optB88-vdW gives TaIr3 (P63/mmc) a volume of the unit cell (8 atoms) of 121.6 Å³.